Computed values

TlS3Br (P-1)
functional: r2SCAN+rVV10
E_above_hull: 35 meV/atom
cohesive energy E_c: 2.96 eV per atom
D_calc: 4.44 g/cm³
SOC-corrected formation energy: -0.314 eV per atom

monoclinic Na2BaHgF8 (P2/m, no. 10)
functional: r2SCAN
E_above_hull: 60 meV/atom
cohesive energy E_c: 3.41 eV per atom
D_calc: 4.82 g/cm³
SOC-corrected formation energy: -2.444 eV per atom